DFT results

At the RPA+ on r²SCAN's orbitals level, migration of the Ni interstitial in zincblende BAs (charge state 0) (remark: this method missed its lab check) shows an energy barrier for migration in three dimensions of 1.05 eV. At the DFT-r2SCAN level, CuP (F4̄3m) shows a magnetic moment per atom of 0.00 μ_B/atom. At the DFT-HSE06 level, HgZn₃STe₃ (R3m) shows an atomic volume of 28.1 Å3/atom. According to DFT-r2SCAN, Ba₅PdAg₂ (C2/c) has a bulk elastic modulus of 16 GPa. According to DFT-r2SCAN, Ta₂RhSi₂ (C2/m) has an avg. Bader charge (Ta) of 1.13 e, an avg. Bader charge (Rh) of -1.45 e and an avg. Bader charge (Si) of -0.41 e. According to DFT-r2SCAN, Mo₁₀B₄AsP (I422) (uniaxially strained by +1% along [100]) has a density of states within about 0.4 eV of the Fermi energy of 0.642 states/eV per atom, an E(ε) − E(0) of 1.321 meV/atom and a tension-positive uniaxial stress of 3.221 GPa. According to r²SCAN+rVV10, Na₈SnSb₄ (Fd3̄m) has a formation energy from the elements of -0.51 eV per atom. At the PET-OMAD-S (machine-learned potential) level, HfIrCu (Cmcm) (remark: without LO-TO splitting) shows an ω_max(Γ) of 239 cm-1. According to DFT-r2SCAN, LaGa₂Al₂ (I4/mmm) has a superconducting pairing gap of 0.17 meV, a relative width of the superconducting gap distribution of 24 %, a λ_L of 46 nm, a ξ of 590 nm, an electronic specific heat coefficient γ including electron-phonon enhancement of 7.6 mJ/(K² mol of formula units) and a total DOS at the Fermi level (both spins) of 0.43 per eV per atom. According to DFT-r2SCAN, Y₃RhIr₂Zn₂In (Amm2) has an ε_1 at 633 nm of -3.2 and an imaginary dielectric function ε_2(633 nm) of 19. At the r²SCAN+rVV10 level, CePdI₆ (P3̄1m) shows an electron DOS effective mass of 22 m0, an effective density of states for electrons at room temperature of 2.6e+21 per cm³, a gap to the next-higher conduction band in the same spin channel of 0.01 eV, an effective mass (holes) of 4.4 m0, a hole DOS mass m_dh of 7.1 m0 and a hole effective density of states (Nv) at room temperature of 4.7e+20 per cm³. At the r²SCAN+rVV10 level, SrBiS₂F(112) surface (P4/nmm) (terminated by S (out of SrS) over Bi, a half-occupied layer of F, S, Sr (out of SrS) and SrS) shows a surface energy per unit area of 0.60 J/m². According to DFT-r2SCAN, La3(TeO6)(BO3) (P63) has an rms thermal displacement of O atoms parallel to c at 298 K of 0.094 Å and a u_rms of O perpendicular to c at 298 K of 0.093 Å. At the DFT-r2SCAN level, the neutral Ni vacancy (VNi) in NiCo₂O₄ (I4₁/amd) (supercell of 28 atoms) shows an avg. 1NN radial relaxation around the defect (+ outward, − inward) of 0.049 Å and a maximum host-atom displacement Δr_max of 0.081 Å. At the DFT-r2SCAN level, Ba₃Zn₄Ga₂ (C2/m) shows a plasma frequency of 3.07 eV, a root mean square (RMS) electron velocity on the Fermi surface of 3.69 ×10⁵ m/s, a bulk resistivity × electron mean free path of 22.7 ×10⁻¹⁶ Ω m², a minimum plasma frequency of 1.74 eV, a largest principal plasma frequency of 3.64 eV and a resistivity–mean free path product along the best axis of 15.8 ×10⁻¹⁶ Ω m². At the r²SCAN shifted to the HSE06 gap level, SrPd2P3 (P21/c) shows a long-wavelength refractive index of 4.12, a high-frequency relative permittivity of 17.0, an index of refraction at 589 nm of 3.68, a long-wavelength refractive-index anisotropy of 0.740, a birefringence Δn at 589 nm of 1.004 and a threshold energy for direct absorption of 1 per micrometer of 0.73 eV. According to DFT-PBEsol, TiRh₅(100) surface (Cmmm) (3.8 Å thick film) has a work function Φ of 4.84 eV. At the DFT-r2SCAN level, PrCuAl (P6̄2m) shows a Pr 5d orbital occupancy per atom of 2.4, an E_F-referenced center of mass of the occupied Pr 5d partial DOS of -2.09 eV, a Cu 3d orbital occupancy per atom of 9.7, an E_F-referenced center of mass of the occupied Cu 3d partial DOS of -3.39 eV, an Al 3p orbital occupancy per atom of 2.4 and an E_F-referenced center of mass of the occupied Al 3p partial DOS of -2.29 eV. According to HSE06+BSE, BeZnSe2 (P-4m2) has an index of refraction at 589 nm (excitons included) of 2.696. According to r²SCAN+SOC, holes in Cu2ZnSnS4 (I-42m) (remark: The undoped crystal's own electrons and holes change the coefficient by 10 μV/K or more up to 10¹⁹ per cm³ at 600 K and up to 10²⁰ at 900 K, and the second set's often at heavier doping and lower temperature too. Those values, of which some even have their sign reversed, hang on the gap, and on giving electrons and holes the same relaxation time. r2SCAN usually makes a gap too narrow. HSE06 gives these bands a gap of 1.16 eV) has a max. power factor/τ (T = 300 K) of 14 ×10¹⁰ W/(m K² s), a max. power factor/τ (T = 600 K) of 44 ×10¹⁰ W/(m K² s) and a max. power factor/τ (T = 900 K) of 72 ×10¹⁰ W/(m K² s). At the r²SCAN+rVV10 and r²SCAN level, Ag₂AsPS₄ (P1) (remark: signs depend on the cell's orientation) shows a piezoelectric matrix element e31 (stress-charge form) of -0.03 C/m2, a piezoelectric matrix element e32 (stress-charge form) of -0.03 C/m2, a piezoelectric matrix element e33 (stress-charge form) of -0.07 C/m2, a piezoelectric matrix element e34 (stress-charge form) of -0.09 C/m2, a piezoelectric matrix element e35 (stress-charge form) of -0.09 C/m2 and a piezoelectric matrix element e36 (stress-charge form) of 0.01 C/m2. According to DFT-r2SCAN, MnGaAm3S7 (P63) has an atomic volume of 21.9 Å3/atom. At the r²SCAN with HSE06 band edges level, a Pr-on-Na antisite (PrNa) in NaPrO₂ (I4₁/amd) (Δμ at the growth limit of lowest defect ΔH_f) (remark: further charges may be stable) shows a defect formation enthalpy with the Fermi energy at midgap of -1.12 eV. According to DFT-HSE06, WNbAl₁₀ (P312) has a lowest zone-center optical phonon frequency (negative if imaginary) of 130.5 cm-1. At the dielectric-dependent PBE0 level, the 4H-SiC/a-Ba₀.₉Ga₀.₁O₁.₀₅ interface (remark: a learned potential made the glass) shows a calculated insulator band gap of 3.939 eV. According to DFT-r2SCAN, Bi₂P₄O₁₃ (C2/c) has a frequency of the strongest Raman-active phonon of 129 cm-1, an area % of the strongest Raman peak of 9, a scattering efficiency of the most intense Raman band of 54 ×10⁻⁹ per cm per sr, a combined scattering efficiency of all Raman-active modes of 570 ×10⁻⁹ per cm per sr and an average electronic dielectric constant of 3.10. At the DFT-r2SCAN level, Mg on In's site next to Mg on In's site in bixbyite In2O3 (Ia-3) (remark: the host may rearrange around Mg_In–Mg_In(+1); the host may rearrange around Mg_In(+1)) shows a binding energy of the complex for (Mg_In-Mg_In)¹⁺ from Mg_In⁰ + Mg_In¹⁺ (isolated defects minus complex) of 0.89 eV. According to DFT-r2SCAN, LaCo₃Cu₂ (P6/mmm) has a log-log slope of magnetic moment versus volume of 0.73 and a bulk modulus under hydrostatic loading of 114 GPa. According to r²SCAN+SOC, electrons as charge carriers in BaAl₂Si₂ (I4/mmm) (remark: The undoped crystal's own electrons and holes change the coefficient by 10 μV/K or more up to 10²¹ per cm³ at 300 K, up to 10²¹ at 600 K and up to 10²¹ at 900 K, and the second set's often at heavier doping and lower temperature too. Those values, of which some even have their sign reversed, hang on the overlap, and on giving electrons and holes the same relaxation time. r2SCAN can close a real gap. HSE06 gives these bands no gap) has a thermopower at room temperature for a doping level of 1e+18 cm⁻³ of 2 μV K⁻¹, a thermopower at room temperature for a doping level of 1e+19 cm⁻³ of 2 μV K⁻¹, a thermopower at room temperature for a doping level of 1e+20 cm⁻³ of 1 μV K⁻¹ and a thermopower at room temperature for a doping level of 1e+21 cm⁻³ of 0 μV K⁻¹. At the GW (G0W0@r²SCAN) level, LiBC₂O₄F₂ (Cmcm) shows a calculated E_g of 8.41 eV. According to r²SCAN+rVV10, Sr₃Zn₂Sb₄ (C2/m) has an avg. Bader charge (Sr) of 1.40 e, an avg. Bader charge (Zn) of 0.21 e and an avg. Bader charge (Sb) of -1.16 e. According to BEEF-vdW, Ta substituting for Nb (TaNb) in Zr₅NbCN₅ (P4/mmm) (1/4 substitution) has a density of states within about 0.4 eV of the Fermi energy of 0.303 states/eV per atom.